{"compound": "RuTeS", "space_group": "P213, no. 198", "method": "DD-r²SCANH with spin-orbit coupling", "excess of the least direct gap over the band gap by DD-r2SCANH [eV]": 0.36}
{"compound": "KHo(CO3)2", "space_group": "C2/c, no. 15", "method": "r²SCAN shifted to the HSE06 gap", "remark": "4f levels left out", "onset of direct absorption at 1 per μm [eV]": 7.08, "theoretical onset above band gap [eV]": 0.81, "onset of direct absorption at 10 per μm [eV]": 7.72, "direct absorption at 589 nm [per μm]": 0.00, "efficiency of an ideal solar cell 0.5 μm thick by direct absorption [%]": 0.0}
{"compound": "HfTi2S5Se", "space_group": "P3m1, no. 156", "method": "rVV10", "energy of formation [eV per atom]": -1.5}
{"compound": "mercury tin sulfide (Hg2Sn3S8)", "space_group": "C2/m, no. 12", "method": "r²SCAN+rVV10", "mean electron mass [electron masses]": 0.15}
{"compound": "HfZrMoZn intermetallic", "space_group": "P4mm, no. 99", "system": "(110) facet, thickness t = 7.1 Å", "method": "PBEsol", "work function [eV]": 4.4}
{"compound": "MgAg4Zn4 intermetallic", "space_group": "I4/mmm, no. 139", "method": "r2SCAN", "electron phonon coupling lambda": 0.38, "three lowest branches share of lambda [%]": 27, "superconducting temperature [K]": 0.12, "superconducting temperature anisotropic [K]": 0.15, "superconducting temperature by McMillan's formula [K]": 0.14, "superconducting temperature by Allen and Dynes formula [K]": 0.14}
{"compound": "Ba5PuN4H2", "space_group": "Amm2, no. 38", "method": "r2SCAN", "energy above hull [meV/atom]": 30, "cohesive energy [eV/atom]": 3.93, "density [g/cm³]": 5.84, "formation energy with spin-orbit coupling [eV/atom]": -0.841}
{"compound": "PbMg2Zn7SnTeO16", "space_group": "C2221, no. 20", "system": "lithium incorporated on the zinc sublattice", "method": "r²SCAN, against HSE06's band edges", "defect's acceptor level, above the valence-band top [eV]": 1.10, "defect's deepest level, from the nearer band edge [eV]": 1.10}